Computed values

crystal  space group  method  result
GeAs  I4mm  r²SCAN  wavelength (dip in reflectance) 620 nm; reflectance (dip in reflectance) 56 %
Y3CAs  Cmcm  r²SCAN  nearest neighbours (Y–C) 2.48 Å; nearest neighbours (Y–As) 2.92 Å